First-principles data

DFT-HSE06 run on monoclinic hafnia in P2₁/c, Mg_Hf-Ta_Hf complex finished: metastable (-/0) CTL above the VBM = 0.83 eV, metastable (-/0) CTL below the CBM = 4.86 eV